We ran DFT-r2SCAN on Ca3AgGe3 (Cmcm) and found that its mean Bader charge on calcium atoms is 1.37 e, its mean Bader charge on silver atoms is -0.43 e and its mean Bader charge on germanium atoms is -1.23 e.
When Sr2LuOsO6 (#14) is calculated with DFT-r2SCAN, the mean Bader charge on strontium atoms is 1.62 e, the mean Bader charge on lutetium atoms is 2.16 e, the mean Bader charge on osmium atoms is 2.35 e and the mean Bader charge on oxygen atoms is -1.29 e.
We ran r²SCAN+rVV10 on C13H14ClNO7S (#2) and found that its mean Bader charge on carbon atoms is 0.45 e, its mean Bader charge on hydrogen atoms is 0.09 e, its mean Bader charge on oxygen atoms is -1.23 e, its mean Bader charge on nitrogen atoms is -1.51 e, its mean Bader charge on sulfur atoms is 3.14 e and its mean Bader charge on chlorine atoms is -0.25 e.
When Mg8NiIn5 (#82) is calculated with DFT-r2SCAN, the mean Bader charge on magnesium atoms is 1.41 e, the mean Bader charge on nickel atoms is -4.06 e and the mean Bader charge on indium atoms is -1.44 e.
We ran DFT-r2SCAN on ZrNi4Sn (F-43m) and found that its mean Bader charge on zirconium atoms is 1.60 e, its mean Bader charge on nickel atoms is -0.43 e and its mean Bader charge on tin atoms is 0.12 e.
When BaIr2Ga2 (#139) is calculated with DFT-r2SCAN, the mean Bader charge on barium atoms is 1.31 e, the mean Bader charge on iridium atoms is -0.93 e and the mean Bader charge on gallium atoms is 0.28 e.
We ran r²SCAN+rVV10 on C14H14N6O (Cc) and found that its mean Bader charge on carbon atoms is 0.31 e, its mean Bader charge on oxygen atoms is -1.09 e and its mean Bader charge on nitrogen atoms is -0.80 e.
We ran r²SCAN+rVV10 on AsPO4 (#62) and found that its mean Bader charge on arsenic atoms is 1.95 e, its mean Bader charge on phosphorus atoms is 3.87 e and its mean Bader charge on oxygen atoms is -1.46 e.